Computed values

At the r²SCAN level, GaCaTeO6 (#163) shows a formation energy of -1.77 eV per atom.
According to r²SCAN, Zr48C (#162) (non-spin-polarized) has a mass density of 6.42 g/cm^3, a cohesive energy per atom of 5.76 eV per atom and a D(EF) of 0.706 per eV per atom.
At the GW (G0W0 from r2SCAN) level, Mg6CdZnO8 (P4/mmm) shows a Z(VBM) of 0.80, a QP weight at the CBM of 0.84 and a calculated band gap in the presence of spin-orbit coupling of 3.69 eV.
At the r²SCAN level, Sc2Co2CuZn5 (P4/mbm) shows a N(EF) of 0.56 per eV per atom.
At the HSE level, In2Se5 (#12) shows a calculated band gap Eg of 1.44 eV.
At the r2SCAN+rVV10 level, AgCs4Sb2Cl12 (#166) shows an Ag 4d partial density of states at the Fermi level per eV per Ag atom of 0.62, a Sb 5s partial density of states at the Fermi level per eV per Sb atom of 0.46, a Sb 5p partial density of states at the Fermi level per eV per Sb atom of 0.018 and a Cl 3p partial density of states at the Fermi level per eV per Cl atom of 0.24.
According to r²SCAN, the (100) surface of NaAlF4 (Cmcm) (ending in NaAlF4 over NaAlF4) has a calculated surface electronic gap of 6.30 eV.
At the HSE level, Cu4Pd (#87) shows a softest optical mode frequency at q = 0 (negative if unstable) of 136.4 cm^-1.
At the HSE06 + SOC level, Rh2CaB2 (#70) shows a S (undoped, τ ∝ 1/DOS, 300 K) of 6 μV K⁻¹, a S (undoped, τ ∝ 1/DOS, 600 K) of 11 μV K⁻¹ and a S (undoped, τ ∝ 1/DOS, 900 K) of 17 μV K⁻¹.
According to r²SCAN, Co3GeSi2 (#191) has an interband contribution to ε2 at 0.5 eV of 12, an interband contribution to ε2 at 0.75 eV of 12, an interband contribution to ε2 at 1 eV of 15, an interband contribution to ε2 at 1.25 eV of 13, an interband contribution to ε2 at 1.5 eV of 28 and an interband contribution to ε2 at 2 eV of 19.
At the r2SCAN+rVV10 level, Sc5InSn3Se12 (P3m1) shows an average volume per atom of 25.2 Å³ per atom.
According to r2SCAN+rVV10, AlInZnTe2Se2 (#1) has an EFG tensor eigenvalue Vzz for Zn of 0.76 ×10²¹ V/m², a ηQ(Zn) of 0.12, a magnitude of the Zn quadrupole coupling constant of 2.24 MHz, a maximum zinc nuclear quadrupole resonance (NQR) frequency of 0.669 MHz, an EFG tensor eigenvalue Vzz for In of -1.68 ×10²¹ V/m² and a ηQ(In) of 0.38.
At the r²SCAN level, Sn3Rh4MgSr2 (#115) shows an average volume per atom of 21.8 Å³ per atom.
According to HSE, CeSe4Br6 (#2) has a calculated minimum direct energy gap of 1.54 eV and a calculated band gap in the presence of spin-orbit coupling of 1.43 eV.
At the r²SCAN level, TaO5P (#85) (calculated at 600 K) shows a κ_lat (a axis) of 5.8 W/mK, a lattice thermal conductivity along the b axis of 5.8 W/mK and a c-axis lattice thermal conductivity of 4.9 W/mK.
At the HSE level, ZnMg3O4 (#44) (at a pressure of 8 GPa) shows a calculated smallest valence-to-conduction band gap at the same k-point of 4.823 eV.
At the r2SCAN+rVV10 level, HfSiO4 (100)/InP (110) shows an ideal work of separation of 0.94 J/m2, a closest atomic contact across the interface of 2.24 Å and an interfacial dipole of 0.26 eV.
At the r2SCAN with HSE06 band edges level, an Al atom occupying a Ti lattice site (AlTi) in double perovskite TiZnLa2O6 (defect formation energy minimized over growth conditions) shows an energy of defect formation with the Fermi level at the gap centre of -0.28 eV.
At the r²SCAN level, natroxalate (Na2C2O4) shows a Na-projected ⟨ωph⟩ of 191 cm^-1, a C-projected ⟨ωph⟩ of 958 cm^-1 and an O-projected ⟨ωph⟩ of 489 cm^-1.
At the RPBE level, the (110) face of Cu2Nb3 (#139) (slab: large) shows an oxygen adsorption energy calculated with the RPBE functional of -2.248 eV.
According to r2SCAN+rVV10, VMnTe4 (#10) has a magnitude of ms(Mn) with SOC of 3.58 μ_B, a magnitude of ms(V) with SOC of 1.76 μ_B, a magnitude of ms(Te) with SOC of 0.16 μ_B and a total ms (with SOC) of 4.68 μB per formula unit.
According to r2SCAN shifted to the HSE06 gap, CaBeF4 (I41/a) has a refractive index at 589 nm (E ⊥ c) of 1.44 and a refractive index along the c axis at 589 nm of 1.45. In experiments on CaBeF4 (I41/amd), the refractive index is 1.388 (at 589 nm, least principal value).
At the SevenNet-0 (machine-learned potential) level, Mg3Ba2Si (#166) (remark: without LO-TO splitting) shows an ω_max(Γ) of 196 cm^-1.
At the r²SCAN level, VPdAu (C2/c) shows a single-crystal elastic constant C46 of -20.7 GPa.